scandium manganese indium carbide (Sc2MnInC) (P4/mmm, no. 123) by r²SCAN → number of 3d electrons per scandium atom in filled states 1.8, centroid of the occupied Sc 3d PDOS (EF = 0) -2.17 eV, number of 3d electrons per manganese atom in filled states 5.5, centroid of the occupied Mn 3d PDOS (EF = 0) -3.12 eV, number of 5s electrons per indium atom in filled states 1.3, centroid of the occupied In 5s PDOS (EF = 0) -6.05 eV
Ag5Au2Te4 (C2/m) by r²SCAN+rVV10 → number of 5p electrons per tellurium atom in filled states 4.5, centroid of the occupied Te 5p PDOS (EF = 0) -2.82 eV